Calculated properties

Formula & Space group & Case & Theory & Result \\
\hline
InGa2AlS6 & C2/c & electrons & HSE06+SOC & maximum S²σ/τ at room temperature 6.9 ×10¹⁰ W/(m K² s); maximum S²σ/τ at 600 K 22 ×10¹⁰ W/(m K² s); maximum S²σ/τ at 900 K 36 ×10¹⁰ W/(m K² s) \\
hexagonal GaPd$_{3}$Sr$_{2}$ & P6$_{3}$/mmc, hexagonal & - & r2SCAN & Im ε$_{inter}$ at ħω = 0.5 eV 53; Im ε$_{inter}$ at ħω = 0.75 eV 43; Im ε$_{inter}$ at ħω = 1 eV 26; Im ε$_{inter}$ at ħω = 1.25 eV 18; Im ε$_{inter}$ at ħω = 1.5 eV 18; Im ε$_{inter}$ at ħω = 2 eV 13 \\
Sc4Cu2In5 & P2/m & - & r2SCAN & Drude plasma frequency 3.89 eV; Fermi-surface rms average of v$_{F}$ 4.92 ×10⁵ m/s; resistivity–mean free path product (ρλ) 16.9 ×10⁻¹⁶ Ω m²; minimum plasma frequency 2.71 eV; maximum Drude plasma frequency 5.15 eV; product of resistivity and electron mean free path along the most favourable axis 10.0 ×10⁻¹⁶ Ω m² \\
trigonal Sr$_{2}$Cu$_{2}$CmRuO$_{9}$ & P3m1, trigonal & - & r2SCAN & minimum copper–oxygen bond distance d$_{min}$ 1.91 Å; minimum ruthenium–oxygen bond distance d$_{min}$ 1.91 Å; closest curium–oxygen separation 2.53 Å; minimum strontium–oxygen bond distance d$_{min}$ 2.66 Å \\
Ti2TaNb3 & P-1 & (010) surface, 10.7 Å film & PET-OMAD-S (machine-learned potential) & E$_{surf}$ 2.2 J m⁻² \\
monoclinic HfSi$_{2}$Ge$_{3}$N$_{8}$ & C2/m, monoclinic & - & SevenNet-l3i5 (machine-learned potential) & E$_{f}$ -0.5 eV/atom \\
monoclinic Ti$_{2}$MgS$_{4}$ & C2/m, monoclinic & - & r2SCAN & magnetic transition temperature (MFA) 681 K; asymptotic Curie temperature 681 K \\
cubic PbPd$_{2}$Li & Fm$\bar{3}$m, cubic & - & r2SCAN & unscreened free-carrier plasma energy ħω_p 6.91 eV; position of the lowest plasmon resonance 6.97 eV; −ε$_{1}$/ε$_{2}$ at 633 nm 1.2; fraction of incident sunlight absorbed by an opaque specimen 30 %; luminous transmittance of a 10 nm thick film 54 %; ⟨ε$_{2}$^inter⟩ (800–2500 nm) 18 \\